First-principles data

Compound & Space group & System & Functional & Threshold energy hν for an absorption coefficient of 1 per micron [eV] \\
\hline
chalcopyrite ZnGeSb2 & I-42d & gap: own, wavelength: 589, thickness: 500 & r2SCAN with independent particles and r2SCANh's gap, where absorption reaches 1 per μm & 0.72 \\